Computed values

At the r2SCAN+rVV10 level, Fm-3m CoSi2(110) on Pnma Sb2S3(101) (remark: this method failed a lab check: work of separation) shows a separation work of 1.42 J/m².

At the r2SCAN+rVV10 level, tetragonal TiAl (101) on a rhombohedral Sb$_2$Te$_2$Se (0001) substrate (remark: this method failed a lab check: work of separation) shows a separation work of 0.983 J/m².

According to r2SCAN+rVV10, fluorite-type CaF$_2$ (111) covered by Sb (0001) (remark: this method failed a lab check: a work of adhesion's change between two substrates) has an ideal work of separation (W$_{sep}$) of 0.200 J/m², a W$_{adh}$ (upper limit 2 × metal surface energy) of 0.205 J/m² and a contact angle of 109 degrees.

According to r2SCAN+rVV10, cubic YPd$_3$ (100) on a rock-salt NiO (100) substrate (remark: this method failed a lab check: work of separation) has a separation work of 2.26 J/m².

According to r2SCAN+rVV10, tetragonal TiAl$_3$ (112) on a monoclinic Al$_2$O$_3$ (100) substrate (remark: this method failed a lab check: work of separation) has a separation work of 0.54 J/m².

At the r2SCAN+rVV10 level, half-Heusler LiZnP (110) on a cubic MgAl$_2$O$_4$ (110) substrate shows a separation work of 1.28 J/m², a minimum atom–atom distance between film and substrate of 1.85 Å and an interface dipole Δ of 0.333 eV.

According to r2SCAN+rVV10, bcc Li (100) on an α-Al (100) substrate has a separation work of 1.77 J/m², a minimum atom–atom distance between film and substrate of 2.78 Å and a work function of the film minus that of the substrate of -1.33 eV.

According to r2SCAN+rVV10, La(111) on B-ended W2B(001) (CuAl2 structure) has an ideal work of separation (W$_{sep}$) of 3.14 J/m², a W$_{adh}$ (upper limit 2 × metal surface energy) of 1.70 J/m², a contact angle of 0 degrees and a vertical distance across the interface of 2.05 Å.

According to r2SCAN+rVV10, anti-anatase-type Mo$_2$N (101) covered by TiAl (101) (remark: this method failed its lab check) has an ideal work of separation (W$_{sep}$) of 4.23 J/m², a W$_{adh}$ (upper limit 2 × metal surface energy) of 4.09 J/m² and a contact angle of 0 degrees.

At the r2SCAN+rVV10 level, tetragonal Sr$_3$SiO$_5$ (101) on an orthorhombic BaH$_2$ (001) substrate shows a separation work of 1.12 J/m², a minimum atom–atom distance between film and substrate of 2.41 Å and an interface dipole Δ of 0.97 eV.

According to r2SCAN+rVV10, hexagonal MoC (10$\bar{1}$1) on a rhombohedral Ca$_2$PI (0001) substrate (remark: this method failed a lab check: work of separation) has a separation work of 0.470 J/m².

According to r2SCAN+rVV10, Fm-3m LuS(100) on Im-3m Ir3Ge7(100) has a separation work of 2.09 J/m², a minimum atom–atom distance between film and substrate of 2.29 Å and a work function of the film minus that of the substrate of -2.34 eV.

At the r2SCAN+rVV10 level, cubic ScPt$_3$ (110) on an antifluorite Na$_2$O (110) substrate, coincidence cell 4 (remark: this method failed a lab check: work of separation) shows a separation work of 1.49 J/m².

At the r2SCAN+rVV10 level, P63mc CdSe(0001)A on R-3 ZnGeO3(0001) shows a separation work of 0.761 J/m², a minimum atom–atom distance between film and substrate of 2.44 Å and an interface dipole Δ of 0.272 eV.

At the r2SCAN+rVV10 level, paratellurite-type TeO$_2$ (100) covered by Pd (111) (remark: this method failed its lab check) shows an ideal work of separation (W$_{sep}$) of 1.03 J/m², a W$_{adh}$ (upper limit 2 × metal surface energy) of 1.03 J/m² and a contact angle of 117 degrees.

According to r2SCAN+rVV10, tetragonal Bi$_2$O$_2$Se (103) on a tetragonal InGaP$_2$ (100) [zincblende (110)] substrate has a separation work of 0.73 J/m², a minimum atom–atom distance between film and substrate of 1.63 Å and an interface dipole Δ of -0.98 eV.